Simulation summary

When Hf4Zr16O37S [P1] is calculated with r2SCAN, the unit cell volume is 716.9 Å³ and the number of atoms in the cell is 58.
When Cs2TlCeI6 [Fm-3m] is calculated with r2SCAN+U, the unit cell volume (Z = 4) is 2170 Å³.
We ran r2SCAN+rVV10 on WMo2VS8 [Pmm2] and found that its unit cell volume (12 atoms) is 214.2 Å³.
We ran HSE06 on Cu2GeS3 (copper germanium sulfide) [Imm2] and found that its unit cell volume is 223.7 Å³ and its number of atoms in the cell is 12.
When NaSbS2 (sodium antimony disulfide) [C2/c] is calculated with LDA, the unit cell volume (Z = 4) is 348.8 Å³.
When Ga [I-43d] is calculated with r2SCAN, the unit cell volume (12 atoms) is 215.0 Å³ and the volume per atom is 17.92 Å³.
We ran MACE-MPA-0+D3(BJ) (machine-learned potential) on ordered SrZn0.25Hg0.75O2 [R-3m] and found that its unit cell volume (hexagonal axes) is 970.9 Å³, its number of atoms in the cell is 48 and its volume per atom is 20.23 Å³.
We ran PBEsol on Mg2Ir3Si [P63/mmc] and found that its unit cell volume is 183.0 Å³ and its number of atoms in the cell is 12.
We ran GFN1-xTB (tight binding) on zinc-blende cuprous chloride and found that its unit cell volume (Z = 4) is 167.1 Å³.
We ran r2SCAN on Sr2TmTaO6 [P2_1/c] and found that its unit cell volume (Z = 2) is 276.2 Å³.
We ran PBEsol on ordered Ga0.8Al0.2P0.4As0.6 [R3m] and found that its unit cell volume (hexagonal axes, 30 atoms) is 649.9 Å³.
We ran PET-OMat-S (machine-learned potential) on CSi7 [Amm2] and found that its unit cell volume is 281.4 Å³, its number of atoms in the cell is 16 and its volume per atom is 17.59 Å³.